DFT results

Task: estimate the r2SCAN-L result for a (110)-oriented MoRh3Al2 surface (P4/mmm, #123) (8.1-Å-thick slab).
Answer: electronic DOS in a window of about ±0.2 eV centered on the Fermi energy 0.626 states/eV per atom

Task: estimate the rMS-RPBEl result for Cr2W5 (C2/m).
Answer: electronic DOS in a window of about ±0.2 eV centered on the Fermi energy 0.499 states/eV per atom